DFT results

We ran r²SCAN+rVV10 on rhombohedral Y₈Ge₃Te₄Se [R3̄m] and found that its bulk modulus is 69 GPa.
When cubic WMn₄Al [F4̄3m] is calculated with r²SCAN (remark: doubtful), the bulk modulus is 224 GPa.
When rhombohedral MnGeTe₃ [R3̄] is calculated with rVV10, the bulk modulus is 32 GPa.
We ran r²SCAN on ZnAlAsS [Pmn21] and found that its bulk modulus is 74 GPa.
When tetragonal SrZn₂GaSn [I4mm] is calculated with r²SCAN, the bulk modulus is 56 GPa.
We ran MACE-MPA-0 (machine-learned potential) on Pb2HgSeS2 [C2/c] and found that its bulk modulus is 24 GPa.
When tetragonal Zn₃BeS₄ [I4̄2m] is calculated with r²SCAN+rVV10, the bulk modulus is 85 GPa.
We ran r²SCAN on hexagonal Ta₄GaC₂P [P6̄m2] and found that its bulk modulus is 222 GPa.
As measured, LaPO4 (P21/c) has a bulk modulus of 99 GPa (monazite). We ran r²SCAN+D3 on monazite LaPO₄ and found that its bulk modulus is 120 GPa.
We ran r²SCAN on orthorhombic Li₂La₂Si₃ [Cmcm] and found that its bulk modulus is 66 GPa.
When tetragonal DyCoC [P4₂/mmc] is calculated with r²SCAN, the bulk modulus is 139 GPa.
When monoclinic MgSnP₂O₇ [P2₁/c] is calculated with r²SCAN, the bulk modulus is 51 GPa.
We ran r²SCAN+rVV10 on monoclinic Cu(IO₃)₂ [P2₁/m] and found that its bulk modulus is 43 GPa.
When Zr5Zn4 [P63/mcm] is calculated with r²SCAN, the bulk modulus is 103 GPa.
When tetragonal LaRhPN [P4/nmm] is calculated with r²SCAN, the bulk modulus is 167 GPa.
When tetragonal Ag₄SnSb [P4mm] is calculated with r²SCAN, the bulk modulus is 78 GPa.
When YCu4P3 [P4/nmm] is calculated with r²SCAN, the bulk modulus is 121 GPa.
When hexagonal Mn₂SbTe [P6̄m2] is calculated with r²SCAN, the bulk modulus is 55 GPa.
When Nb2FeGa3 [P63/mmc] is calculated with r²SCAN, the bulk modulus is 167 GPa.
When orthorhombic Ca₆CuAu₂Bi₃ [Immm] is calculated with PET-OMat-S (machine-learned potential), the bulk modulus is 38 GPa.
We ran r²SCAN+rVV10 on monoclinic LaCO [C2/m] and found that its bulk modulus is 97 GPa.
When tetragonal Hg₃ZnTe₄ [I4̄2m] is calculated with r²SCAN+rVV10, the bulk modulus is 45 GPa.
We ran r²SCAN on SmZr2N3 [P-3m1] and found that its bulk modulus is 225 GPa.
We ran r²SCAN on tetragonal Hf₄PdPt [P4/mmm] and found that its bulk modulus is 151 GPa.
When Rh5Cd2SiB2 [Pmc21] is calculated with r²SCAN, the bulk modulus is 181 GPa.
When cubic perovskite BaRuO₃ [Pm3̄m] is calculated with r²SCAN, the bulk modulus is 176 GPa.
We ran r²SCAN+U on tetragonal YFe(AsO₄)₂ [I4̄m2] and found that its bulk modulus is 144 GPa.
We ran PBEsol on tetragonal MnGe₄S₅ [I4] (remark: not the ground state) and found that its bulk modulus is 56 GPa.
When Zr3AlC2 MAX phase [P63/mmc] is calculated with r²SCAN, the bulk modulus is 150 GPa.
When monoclinic PbBiMn₂AlO₈ [C2/m] is calculated with r²SCAN+U+rVV10, the bulk modulus is 96 GPa.
When InAl2C [R-3m] is calculated with MACE-MPA-0 (machine-learned potential), the bulk modulus is 78 GPa.
We ran r²SCAN on In3O4F [Cc] and found that its bulk modulus is 140 GPa.